Simulation summary

| Compound | Space group | Theory | Theoretical minimum vertical gap between the valence and conduction bands [eV] |
|---|---|---|---|
| PtGaAlO5 | P-1 | r²SCAN | 2.18 |